DFT results

Calculations on Bi3B5O12 [Pnma] with r²SCAN+rVV10 yield a hole DOS effective mass of 3.8 m₀, a N_V (300 K) of 1.9e+20 per cm³ and a ΔE(VB1–VB2) of 0.00 eV.
In experiments on Mg3Si2O5(OH)4 (P31m), the density is 2.55 g/cm³ (lizardite). Calculations on lizardite-1T (Mg3Si2O5(OH)4) with r²SCAN+rVV10 yield a ΔE_hull of 0.0 meV atom⁻¹, a cohesive energy per atom of 5.24 eV atom⁻¹ and a density of 2.62 g/cm3.
Calculations on a neutral iridium antisite on the lanthanum site in LaIrGe2Si [I4mm] (25 atoms per supercell, pure elements as reference) with r²SCAN+D3(BJ) yield a defect formation enthalpy ΔH_f of 5.49 eV.
With r²SCAN, we obtain for LaSbO4 [P21/c] a number of 5p electrons per antimony atom in filled states of 1.1, a VBM-referenced center of mass of the occupied Sb 5p partial DOS of -4.28 eV, a number of 2p electrons per oxygen atom in filled states of 4.9 and a VBM-referenced center of mass of the occupied O 2p partial DOS of -1.80 eV.
With r²SCAN+rVV10, we obtain for Al2O3–TiO2–SrO glass (48.1 mol% Al2O3, 28.1 mol% TiO2, 23.7 mol% SrO) (remark: a learned potential made the glass) an average Born effective charge of Al of 2.79 e, an average Born effective charge of O of -1.98 e, an average Born effective charge of Sr of 2.53 e and an average Born effective charge of Ti of 4.10 e.
With r²SCAN shifted to the HSE06 gap, we obtain for ZnSnAsP [Cc] a refractive index at 589 nm in a direction 48° from the a axis of 3.90, a n (E ∥ b, λ = 589 nm) of 3.98 and a refractive index (589 nm, 13° from c) of 4.04.
Calculations on hole carriers in NaBa4B3N6 [Im-3m] with r²SCAN+SOC yield a S (900 K, doping 1e+18 cm⁻³) of 801 uV/K, a S (900 K, doping 1e+19 cm⁻³) of 603 uV/K, a S (900 K, doping 1e+20 cm⁻³) of 407 uV/K and a S (900 K, doping 1e+21 cm⁻³) of 223 uV/K.
Calculations on BiAl(BO3)2 [C2] with r²SCAN yield a theoretical band gap E_g of 4.64 eV.
With r²SCAN, we obtain for RhZnGa4 [I4/mcm] a bulk elastic modulus of 101 GPa.
Calculations on Ba2ZrVO6 [I4/mmm] with HSE06 yield a high-frequency dielectric constant of 4.96, a n of 2.23, a refractive index anisotropy (Δn) of 0.063, an optical reflectivity at photon energies below E_g of 0.145 and an electronic polarizability α_e of 18.4 Å³ per formula unit.
With r²SCAN and r²SCAN+rVV10, we obtain for LiC5H3O2N4·2H2O [P1] (remark: signs depend on the cell's orientation) a r11 (electronic contribution) of -0.39 pm/V, a r43 (electronic contribution) of -0.42 pm/V, a r22 (electronic contribution) of 0.27 pm/V, a r62 (electronic contribution) of -0.34 pm/V, a r41 (electronic contribution) of 0.33 pm/V and a r32 (electronic contribution) of -0.39 pm/V.
With the RPA on two polymorphs, we obtain for SrO2 [Immm] a RPA correction to the energy relative to the starting structure of 0.0 meV atom⁻¹, a RPA relative energy (starting structure as zero) of 0.0 meV atom⁻¹ and a reduction in the energy above the starting structure due to the RPA correction of 0.0 meV atom⁻¹.
Calculations on BaAlSi5O2N7 [P1] with r²SCAN (remark: signs depend on the cell's orientation) yield a r22 (electronic contribution) of 0.46 pm/V, a r33 (electronic contribution) of -0.28 pm/V, a r12 (electronic contribution) of -0.45 pm/V, a r11 (electronic contribution) of -0.29 pm/V, a r13 (electronic contribution) of 0.41 pm/V and a r61 (electronic contribution) of -0.45 pm/V.
Calculations on a defect pair of a nitrogen atom occupying an oxygen lattice site and a titanium atom occupying a hafnium lattice site in HfSiO4 [I41/amd] with HSE06 (remark: N_O–Ti_Hf(+5) may not be converged; the host may rearrange around N_O–Ti_Hf(+5); N_O(+5) may not be converged; the host may rearrange around N_O(+5)) yield an E_bind (isolated defects minus complex) for E_F at the VBM of 0.21 eV.
With PBEsol, we obtain for CuGaW2O6 [R3] (+1.6% biaxial strain in the (0001) plane) a V/N of 10.6 Å³/atom.
With r²SCAN with HSE06 band edges, we obtain for interstitial Sr in orthorhombic Sr2Si [Pnma] a charge-state transition level (+2/+1) referenced to the VBM of 0.79 eV, a charge-state transition level (+2/+1) under the CBM of 0.02 eV, a charge-state transition level (+1/0) referenced to the VBM of 0.81 eV and a charge-state transition level (+1/0) under the CBM of 0.01 eV.
With r²SCAN and r²SCAN+rVV10, we obtain for NaH6TeO6F [R3] a maximum polar LO phonon wavenumber of 3365 cm-1.
With r²SCAN+U, we obtain for BaFeP2O7 [P21/c] a C11 of 103 GPa, a C12 of 48.3 GPa, a C13 of 42.2 GPa, a C22 of 144 GPa, a C23 of 43.7 GPa and a C33 of 87.6 GPa.
With r²SCAN, we obtain for VCrMnAl [F-43m] a plasma energy ħω_p of 1.13 eV, a root-mean-square Fermi velocity of 2.69 ×10⁵ m/s, a resistivity–mean free path product (ρλ) of 110 ×10⁻¹⁶ Ω m² and a degree of spin polarization of the current of -80 %.
Calculations on the (111) surface of ScNi4As2 [P42/mnm] (no spin) with r²SCAN yield a surface energy σ of 1.64 J/m2.
Calculations on ZnTe [P63mc] (pressure: 1 GPa) with r²SCAN yield a lowest ω_opt(Γ) (< 0 if imaginary) of 26.77 cm-1.
Calculations on Sc3Ni6Sn5 [Immm] with r²SCAN yield a modulus of rigidity of 45 GPa and a Young's modulus E of 121 GPa.
Calculations on YV2Ga2 [I4/mmm] with HISS yield a lowest ω_opt(Γ) (< 0 if imaginary) of 148.2 cm-1.
Calculations on Ba4SrTe5 [R-3m] with HSE06 yield a lowest ω_opt(Γ) (< 0 if imaginary) of 34.86 cm-1.